First-principles data

* amorphous As31Ag11S58: r2SCAN+rVV10 (remark: a learned potential made the glass) vibrational entropy (300 K) 4.26 k_B per atom, zero-point energy (ZPE) 35.3 meV atom⁻¹
* rhombohedral Bi2TeS2 (space group R3m): r2SCAN+rVV10 S_vib at 50 K 40.5 J/(mol K), S_vib at 100 K 94.0 J/(mol K), S_vib at 200 K 168.0 J/(mol K), S_vib at 298 K 215.5 J/(mol K), S_vib at 600 K 301.0 J/(mol K), S_vib at 1000 K 364.5 J/(mol K)
* monoclinic PtIr2Ge4 (space group C2/m): r2SCAN meta-GGA energy above the convex hull 56 meV atom⁻¹, E_coh 5.38 eV/atom, DOS(E_F) 0.26 per eV per atom, band-structure Sommerfeld coefficient γ_band 4.27 mJ/(mol K²), density ρ 11.54 g/cm^3, energy of formation including the spin-orbit interaction -0.302 eV/atom
* SbTeSe glass (atomic ratio Sb:Te:Se = 53:26:21): r2SCAN+rVV10 (remark: a learned potential made the glass) vibrational entropy (300 K) 5.82 k_B per atom, zero-point energy (ZPE) 18.6 meV atom⁻¹
* Sc3AuO (space group I4/mcm): r2SCAN meta-GGA energy above the convex hull 0.0 meV atom⁻¹, E_coh 5.46 eV/atom, DOS(E_F) 0.25 per eV per atom, band-structure Sommerfeld coefficient γ_band 2.90 mJ/(mol K²), density ρ 6.97 g/cm^3, energy of formation including the spin-orbit interaction -1.810 eV/atom
* V6N (space group P-31m), on the lattice of Ti6N: PBEsol+DMFT Sommerfeld coefficient γ 49.609 mJ/(mol K²)
* LiCaBi (space group Pnma): r2SCAN+rVV10 Cv (T = 50 K) 26.1 J/(mol K), Cv (T = 100 K) 46.5 J/(mol K), Cv (T = 200 K) 63.9 J/(mol K), Cv (T = 298 K) 69.3 J/(mol K), Cv (T = 600 K) 73.5 J/(mol K), Cv (T = 1000 K) 74.4 J/(mol K)
* monoclinic Y6C2Te3S (space group C2/m): r2SCAN meta-GGA energy above the convex hull 2 meV atom⁻¹, E_coh 5.54 eV/atom, DOS(E_F) 0.34 per eV per atom, band-structure Sommerfeld coefficient γ_band 9.6 mJ/(mol K²), density ρ 5.78 g/cm^3, energy of formation including the spin-orbit interaction -1.396 eV/atom
* ScZr3O (space group Pm-3m): r2SCAN meta-GGA lowest zone-centre optic mode frequency (negative when imaginary) 125.9 cm^-1, average linear CTE at 300 K 7.389 ppm/°C, Grüneisen parameter at 300 K 1.301, heat capacity at 300 K under constant pressure 117.00 J/(mol K), S at 298.15 K 153.45 J/(mol K)
* trigonal Ni2Pd (space group P-3m1), +1.5% biaxial strain in the (0001) plane: PBEsol+DMFT Sommerfeld coefficient γ 83.10 mJ/(mol K²)
* orthorhombic Pd5Sr2Si4 (space group Cmce): r2SCAN meta-GGA energy above the convex hull 0.0 meV atom⁻¹, E_coh 4.67 eV/atom, DOS(E_F) 0.37 per eV per atom, band-structure Sommerfeld coefficient γ_band 9.7 mJ/(mol K²), density ρ 6.55 g/cm^3
* trigonal Mo2V (space group P-3m1): r2SCAN, harmonic upper edge divided by lower edge of the lowest-frequency gap in the r2SCAN phonon spectrum (set to 1 without a gap) 1, r2SCAN ZPE 40.7 meV atom⁻¹, vibrational contribution to the entropy at 298 K using the r²SCAN functional 77.1 J/(mol K)
* tetragonal In4PAs2Sb (space group P-42m): PET-OMAD-S (machine-learned potential) lowest zone-centre optic mode frequency (negative when imaginary) 47.03 cm^-1, average linear CTE at 300 K 3.544 ppm/°C, Grüneisen parameter at 300 K 0.409, heat capacity at 300 K under constant pressure 189.52 J/(mol K), S at 298.15 K 313.28 J/(mol K)
* La2Cu2Zn15 (space group R-3m): r2SCAN meta-GGA energy above the convex hull 34 meV atom⁻¹, E_coh 2.26 eV/atom, DOS(E_F) 0.38 per eV per atom, band-structure Sommerfeld coefficient γ_band 16.9 mJ/(mol K²), density ρ 7.55 g/cm^3
* YNiAs (space group P-6m2): r2SCAN meta-GGA energy above the convex hull 44 meV atom⁻¹, E_coh 5.05 eV/atom, DOS(E_F) 0.48 per eV per atom, band-structure Sommerfeld coefficient γ_band 3.39 mJ/(mol K²), density ρ 6.75 g/cm^3
* laurionite-type barium hydroxide iodide (Ba(OH)I): r2SCAN+rVV10 S_vib at 50 K 27.2 J/(mol K), S_vib at 100 K 58.8 J/(mol K), S_vib at 200 K 103.6 J/(mol K), S_vib at 298 K 134.8 J/(mol K), S_vib at 600 K 194.8 J/(mol K), S_vib at 1000 K 240.8 J/(mol K)